CrPd₂Ag₆ (C2/m) by DFT-PBEsol -> cell volume V (Z = 2) 285.9 Å³
Sn2O3 (P21/c) by optB86b-vdW -> cell volume V (20 atoms) 306.0 Å³
NaPH2 (Imm2) by DFT-r2SCAN -> cell volume V 123.3 Å³, number of atoms in the cell 8, volume per atom 15.41 Å³
Pr2Co15Al2 (R-3m) by DFT-PBE -> cell volume V (hexagonal axes, 57 atoms) 757.5 Å³
ScAlN₂ (R-3m) by DFT-PBEsol -> cell volume V (hexagonal axes, 12 atoms) 116.9 Å³
Ba2HFBr2 (P-4m2) by DFT-r2SCAN -> cell volume V 152.6 Å³, number of atoms in the cell 6
LuSc₃In₂N₆ (P3m1) by DFT-PBEsol -> cell volume V (12 atoms) 143.2 Å³, volume per atom 11.93 Å³
Cd₂ZnO₃ (Cmc2₁) by HSE06+D3 -> cell volume V (24 atoms) 343.2 Å³, volume per atom 14.30 Å³
B₂SbP (P-4m2) by PET-OMAD-S (machine-learned potential) -> cell volume V (4 atoms) 57.49 Å³
ZrS₂ (Pnma) by DFT-r2SCAN -> cell volume V (Z = 4) 218.0 Å³, volume per atom 18.17 Å³
Cs₂RbPb₃I₉ (P-3m1) by DFT-PBE -> cell volume V 782.5 Å³, number of atoms in the cell 15
CdZn₃S₂Te₂ (R3m) by DFT-PBEsol -> cell volume V (hexagonal axes, 24 atoms) 594.2 Å³